r²SCAN+U run on Ba2La2MnW2O12 in R-3m finished: formation energy = -2.98 eV per atom
PET-OMat-S (machine-learned potential) run on tetragonal NiAgCu₂ in P4/mmm finished: lowest optical phonon at the zone centre (negative if imaginary) = 121.9 cm⁻¹
DFT (LDA) run on tetragonal lead(II) oxide, 2D form, 1L finished: cleavage energy = 0.34 J/m²
WC run on CrTaO4 in Pmn21, (100) surface, 9.1 Å film finished: largest spin moment on one atom = 2.932 μB